Simulation summary

- δ-Al₃Ni₂ (P3̄m1, #164): GGA-PBE unit cell volume 69.41 Å³, number of atoms in the cell 5, volume per atom 13.88 Å³
- CsAg₄Sb₂ (R3̄m, #166): r2SCAN+rVV10 unit cell volume (hexagonal axes, 21 atoms) 560.7 Å³, volume per atom 26.70 Å³
- V₈Pt (I4/mmm, #139): r²SCAN unit cell volume (Z = 2) 240.8 Å³, volume per atom 13.38 Å³
- Ti₃Mn₅ (Im3̄m, #229): MACE-MPA-0 (machine-learned potential) unit cell volume (16 atoms) 204.9 Å³, volume per atom 12.80 Å³
- SrLa₂Ga₃ (P4/mmm, #123): r2SCAN+SOC unit cell volume 165.9 Å³, number of formula units Z 1, volume per atom 27.65 Å³
- ScAlPAs (Cc, #9): rev-vdW-DF2 unit cell volume (Z = 4) 392.9 Å³
- barium acetylide (BaC₂) (C2/c, #15): r²SCAN unit cell volume (12 atoms) 280.3 Å³, volume per atom 23.36 Å³
- montroydite (mercury oxide) (Pnma, #62): HSE06+D3(BJ) unit cell volume 130.3 Å³, number of formula units Z 4
- HgTe (F-43m): MACE-MPA-0 (machine-learned potential) unit cell volume (Z = 4) 296.5 Å³, volume per atom 37.07 Å³
- LaRhGe3 (I4mm): r²SCAN unit cell volume 198.6 Å³, number of formula units Z 2
- Sr₃Mn₈B₆ (Fmmm, #69): GGA-PBE unit cell volume (68 atoms) 898.3 Å³
- ZnTaO₃F (Pc, #7): r2SCAN+rVV10 unit cell volume (Z = 2) 136.1 Å³